First-principles data

Crystal & Symmetry & Method & Result \\
\hline
In5P3As2 & Imm2 & GFN1-xTB (tight binding) & unit cell volume 542.0 Å³; number of formula units Z 2 \\
orthorhombic GaAl$_{2}$P$_{3}$ & Imm2 & PBEsol & unit cell volume 244.3 Å³; number of atoms in the cell 12 \\
hexagonal La$_{3}$TiO$_{6}$ & P$\bar{6}$2m & SevenNet-l3i5 (machine-learned potential) & cell volume V 205.4 Å³; number of atoms in the cell 10 \\
V3Ta2Al & P4/mmm & PET-OMat-S (machine-learned potential) & unit cell volume (6 atoms) 92.96 Å³ \\
triclinic PbHgI$_{4}$ & P1 & r2SCAN+rVV10 & unit cell volume (Z = 1) 248.3 Å³ \\
cubic Mg$_{3}$ZrCu$_{4}$ & Im$\bar{3}$m & r²SCAN & cell volume (Z = 2) 254.7 Å³ \\
trigonal Hf$_{2}$Zr$_{2}$C & P$\bar{3}$m1 & HSEsol & volume of the conventional unit cell (Z = 1) 94.06 Å³; volume per atom 18.81 Å³ \\
monoclinic PbNbP$_{2}$O$_{8}$ & C2/m & WC & unit cell volume (Z = 2) 327.0 Å³ \\
B2 NiGa & Pm-3m & LDA & unit-cell volume (Z = 1) 22.95 Å³ \\
chalcopyrite CuGaS2 & I-42d & PET-OMat-S (machine-learned potential) & volume of the unit cell (Z = 4) 305.7 Å³ \\
tetragonal dimercury diiodide (HgI) & I4/mmm & HSE06+D3 & unit-cell volume 298.2 Å³; number of atoms in the cell 8 \\
tetragonal MgHg$_{4}$Te$_{5}$ & I$\bar{4}$m2 & PBEsol & volume of the conventional unit cell 687.6 Å³; number of formula units Z 2; volume per atom 34.38 Å³ \\
rhombohedral Ca$_{3}$Mg$_{2}$Ag$_{7}$ & R$\bar{3}$m & r²SCAN & volume of the unit cell (hexagonal axes, Z = 3) 784.8 Å³ \\
trigonal molybdenum sulfoselenide (MoSeS) & P3m1 & r2SCAN+rVV10 & volume of the unit cell (24 atoms) 462.7 Å³ \\
CsCl-type RbI & Pm-3m & PBEsol & unit-cell volume 82.70 Å³; number of formula units Z 1; volume per atom 41.35 Å³ \\
rhombohedral K$_{2}$H$_{6}$SnO$_{6}$ & R$\bar{3}$ & PBE & unit cell volume (hexagonal axes, Z = 3) 494.4 Å³; volume per atom 10.99 Å³ \\
tetragonal Fe$_{2}$CoPt$_{5}$ & P4/mmm & r²SCAN & cell volume V 113.4 Å³; number of formula units Z 1; volume per atom 14.17 Å³ \\
trigonal Cu$_{2}$ZrP$_{2}$ & P$\bar{3}$m1 & PET-OMAD-S (machine-learned potential) & cell volume V (Z = 1) 75.07 Å³ \\
monoclinic Cd$_{2}$Ge$_{2}$AsP$_{3}$ & C2 & HSE06 & cell volume V (16 atoms) 370.6 Å³ \\
hexagonal silicon(IV) oxide (SiO$_{2}$) & P6$_{3}$22 & MACE-MPA-0 (machine-learned potential) & cell volume (Z = 4) 195.2 Å³ \\
monoclinic CsEuP$_{4}$O$_{12}$ & P2$_{1}$/c & r²SCAN & volume of the unit cell 1007 Å³; number of formula units Z 4 \\
monoclinic HfZr$_{2}$N$_{3}$ & P2$_{1}$/m & PBE & volume of the conventional unit cell 143.5 Å³; number of formula units Z 2; volume per atom 11.96 Å³ \\
hexagonal Y$_{3}$RuAl$_{3}$Sn$_{2}$ & P$\bar{6}$2m & MACE-MPA-0 (machine-learned potential) & unit cell volume (Z = 1) 198.5 Å³ \\
tetragonal BaCdW$_{2}$O$_{8}$ & I$\bar{4}$m2 & HSE06 & unit cell volume 408.7 Å³; number of formula units Z 2 \\